Crystal	Symmetry	Theory	Total spin moment per formula unit [μB]
Hf₂TaO₄H₄	P2₁/m, #11	r2SCAN	0.00